DFT results

When Sr2UAmO6 (space group P2_1/c) is calculated with r2SCAN+U, the m_h at 5° to [100] is 8.0 m0, the hole effective mass at 5° from the normal to the ab plane is 14 m0 and the effective hole mass parallel to b is 21 m0.

When Sr7CaRh2O12 (space group R32) is calculated with DFT-r2SCAN, the m_h (∥ ab) is 2.7 m0 and the m_h* along c is 3.1 m0.